Pd₁₄InGa in P4/mmm was studied in r2SCAN, where its unit-cell volume (16 atoms) equals 241.6 Å³ and its volume per atom equals 15.10 Å³.